Calculated properties

We ran r²SCAN on wurtzite zinc telluride (space group P6$_3$mc) and found that its band gap's slope at 300 K (by vibrations at a fixed lattice) is -0.33 meV/K, its band gap's zero point shift (by vibrations at a fixed lattice) is -36 meV and its band gap's shift at 300 K (by vibrations at a fixed lattice) is -117 meV.
When Sr2ZnO3 (space group C2/c) is calculated with r²SCAN, the band gap's slope at 300 K (by vibrations at a fixed lattice) is -0.75 meV/K, the band gap's zero point shift (by vibrations at a fixed lattice) is -420 meV and the band gap's shift at 300 K (by vibrations at a fixed lattice) is -539 meV.
We ran r²SCAN on ordered Mg$_{0.75}$Zn$_{0.25}$O (space group Cm) and found that its band gap's slope at 300 K is -0.63 meV/K, its band gap's zero point shift is -462 meV, its band gap's shift at 300 K is -566 meV, its band gap's change from 0 to 300 K is -104 meV and its mean electronic permittivity is 3.10.
We ran r²SCAN on ordered Hg$_{0.125}$Cd$_{0.875}$Te (space group F$\bar{4}$3m) and found that its band gap's slope at 300 K is -0.21 meV/K, its band gap's zero point shift is -42 meV, its band gap's shift at 300 K is -88 meV, its band gap's change from 0 to 300 K is -46 meV and its mean electronic permittivity is 8.10.
We ran r²SCAN on ordered Ge$_{0.25}$Si$_{0.75}$ (space group P$\bar{4}$m2) and found that its band gap's slope at 300 K is -0.19 meV/K, its band gap's zero point shift is -42 meV, its band gap's shift at 300 K is -77 meV, its band gap's change from 0 to 300 K is -35 meV and its mean electronic permittivity is 12.30.
We ran r²SCAN on Na$_2$PdC$_2$ (space group P$\bar{3}$m1) and found that its band gap's slope at 300 K is -0.34 meV/K, its band gap's zero point shift is -86 meV, its band gap's shift at 300 K is -155 meV, its band gap's change from 0 to 300 K is -69 meV and its mean electronic permittivity is 6.50.
We ran r²SCAN on BeTe (space group F-43m) and found that its band gap's slope at 300 K (by vibrations at a fixed lattice) is -0.30 meV/K, its band gap's zero point shift (by vibrations at a fixed lattice) is -101 meV and its band gap's shift at 300 K (by vibrations at a fixed lattice) is -154 meV.
We ran r²SCAN on rock-salt baria (space group Fm$\bar{3}$m) and found that its band gap's slope at 300 K (by thermal expansion) is 0.17 meV/K, its band gap's zero point shift (by thermal expansion) is 18 meV and its band gap's shift at 300 K (by thermal expansion) is 59 meV.
When B1 lead monoselenide is calculated with r²SCAN, the band gap's slope at 300 K is 0.23 meV/K, the band gap's zero point shift is -7 meV, the band gap's shift at 300 K is 59 meV, the band gap's change from 0 to 300 K is 66 meV and the mean electronic permittivity is 17.60. Experiment gives it an electronic permittivity of 25.2 (rock-salt).
We ran r²SCAN on Ba$_2$ZnTeO$_6$ (space group Fm$\bar{3}$m) and found that its band gap's slope at 300 K (by thermal expansion) is -0.35 meV/K, its band gap's zero point shift (by thermal expansion) is -67 meV and its band gap's shift at 300 K (by thermal expansion) is -139 meV.
When Al$_{11}$O$_{15}$N (space group P1) is calculated with r²SCAN, the band gap's slope at 300 K is -0.83 meV/K, the band gap's zero point shift is -940 meV, the band gap's shift at 300 K is -1046 meV, the band gap's change from 0 to 300 K is -106 meV and the mean electronic permittivity is 3.10.